Calculated properties

Crystal & Space group & Theory & Result \\
\hline
LiCdWF8 & I-4 & r²SCAN+U & E$_{hull}$ 19 meV per atom; ρ 5.76 g/cc \\
Y$_8$CN$_3$S$_3$ & R$\bar{3}$m & r2SCAN meta-GGA & electron population outside the atomic regions per formula unit 0.27 \\